Calculated properties

In$_3$GaPAs$_3$ (11$\bar{2}$0) [P3m1], film 10.5 angstroms in thickness / HSE06 / surface ionisation energy 5.45 eV
cadmium orthosilicate (001) [Fddd], film 5.9 angstroms in thickness / r2SCAN+D3(BJ)-ATM / surface ionisation energy 6.94 eV
α-boric oxide (10$\bar{1}$1) [P3$_1$21] / r2SCAN+rVV10 / surface ionisation energy 8.48 eV
CdGaBO$_4$ (010) [Pnma] / r2SCAN / surface ionisation energy 5.16 eV
LiPbF$_5$ (110) [C2/c] / r2SCAN / surface ionisation energy 9.41 eV
In$_2$Ga$_2$BAs$_5$ (010) [Cm], film 7.9 angstroms in thickness / PBEsol / surface ionisation energy 4.91 eV
MgCd$_2$SSe$_2$ (010) [Cmc2$_1$], film 3.6 angstroms in thickness / HSE06 / surface ionisation energy 6.42 eV
YMoN$_3$ (100) [Ama2], film 3.7 angstroms in thickness / r2SCAN / surface ionisation energy 4.49 eV
Ag2MoO4 [Fd-3m], (100) surface / r2SCAN / surface ionisation energy 6.30 eV
MgGa$_2$TeO$_6$ (110) [C2/c], outermost layer O, subsurface Ga and O, from the bulk band edges / HSE06 / surface ionisation energy 7.89 eV
Mg$_2$ZnMoN$_4$ (101) [I$\bar{4}$2m], outermost layer a half layer of Zn, subsurface N, from the bulk band edges / HSE06 / surface ionisation energy 5.45 eV
silicon(IV) sulfide, nanosheet, 180°-twisted bilayer, S-on-S stacking / MS1 / ionisation energy 6.70 eV
SnGeS3, sheet / LDA / ionisation energy 5.75 eV
MgHg$_4$Te$_5$ (010) [R3m], film 9.2 angstroms in thickness / PBEsol / surface ionisation energy 5.06 eV
MgTe [F-43m], (210) surface, ending in half a plane of Mg over Te, from the bulk band edges / HSE06 / surface ionisation energy 6.59 eV
RbLi₂F₃ [Immm, no. 71], (100) slab, thickness t = 7.7 Å / r2SCAN / surface ionisation energy 7.20 eV
As$_4$S$_3$Te$_3$, nanosheet / LDA (remark: doubtful) / ionisation energy 5.78 eV
Al$_2$CS (0001) [P$\bar{3}$m1] / r2SCAN+rVV10 / surface ionisation energy 5.85 eV
Li$_5$ReN$_4$ (011) [Pmmn] / r2SCAN+rVV10 / surface ionisation energy 4.51 eV
Rb₃SmP₂S₈(102̄) slab [P2₁], top layer Rb, then 2 S, S (out of PS₂), Rb, PS (out of PS₂) and P, from the bulk band edges / r2SCAN+rVV10 (remark: 4f levels left out) / surface ionisation energy 4.66 eV
Sn3S4Se2, sheet / r2SCAN / ionisation energy 6.51 eV
Ca$_4$Ta$_2$O$_9$ (001) [P2$_1$/c], outermost layer a half layer of Ca, subsurface O, from the bulk band edges / r2SCAN / surface ionisation energy 4.32 eV
KNOF$_2$ (100) [Pnma], outermost layer 2 F, subsurface K, from the bulk band edges / HSE06 / surface ionisation energy 8.30 eV
CuGaSeS [Cc], (010) surface, ending in GaSeS over Cu, from the bulk band edges / r2SCAN / surface ionisation energy 5.16 eV
Pt$_3$NiO$_8$, neutral missing O atom (next to 1 Ni and 2 Pt) in a sheet, 36-atom host supercell / HISS / ionisation energy 8.74 eV
BaSn$_2$S$_5$ (010) [Pccn], outermost layer S, subsurface Sn, from the bulk band edges / r2SCAN+rVV10 / surface ionisation energy 6.41 eV
Bi$_{10}$Mo$_3$O$_{24}$ (100) [C2], outermost layer O, subsurface Bi and O, from the bulk band edges / HSE06 / surface ionisation energy 6.99 eV
Mg$_2$CdSe$_3$ (010) [Cc] / r2SCAN / surface ionisation energy 6.44 eV
Ag$_5$BiO$_4$ (10$\bar{1}$) [P2$_1$/c], outermost layer a half layer of Ag, subsurface O, O, Ag$_2$Bi, Ag$_2$O$_4$, Ag$_2$Bi, O, O and 4 Ag, from the bulk band edges / r2SCAN / surface ionisation energy 5.04 eV
Na3OCl [Pm-3m], (210) surface, ending in Na2O over NaCl, from the bulk band edges / HSE06 / surface ionisation energy 4.81 eV
SrTi(BO$_3$)$_2$ (10$\bar{1}$4) [R$\bar{3}$], outermost layer O, subsurface O and B, from the bulk band edges / r2SCAN / surface ionisation energy 7.07 eV
BaAgTeF [P4/nmm], (102) surface, ending in AgF over Te, from the bulk band edges / r2SCAN+rVV10 / surface ionisation energy 4.17 eV